r2SCAN meta-GGA gives ZnBa₂O₂I₂ [C2/m, No. 12] a conventional cell volume of 392.8 Å³ and a number of atoms in the cell of 14.
r2SCAN meta-GGA gives OsP [Pnma, No. 62] a unit-cell volume (8 atoms) of 112.6 Å³ and a volume per atom of 14.07 Å³.
PBE+D3(BJ) gives SnHgSe₃ [P3m1, No. 156] a cell volume V (5 atoms) of 126.0 Å³ and a volume per atom of 25.20 Å³.
r2SCAN meta-GGA gives orthorhombic perovskite CoCaO₃ a unit cell volume of 210.0 Å³ and a number of formula units Z of 4.
HSE06+D3(BJ) gives AlCuSe₂ [C2, No. 5] a unit cell volume of 159.0 Å³, a number of atoms in the cell of 8 and a volume per atom of 19.88 Å³.
MACE-MPA-0 (machine-learned potential) predicts that Ti₂CaSrO₆ [P4/mmm, No. 123] has a volume of the conventional unit cell of 120.1 Å³ and a number of formula units Z of 1.
PET-OMat-S (machine-learned potential) gives NbTa₂Si₆ [C222, No. 21] a conventional cell volume of 265.1 Å³ and a number of atoms in the cell of 18.
r2SCANh gives SnAg₁₆Ca₇Se₁₆ [P-3m1, No. 164] a unit cell volume of 930.0 Å³ and a number of atoms in the cell of 40.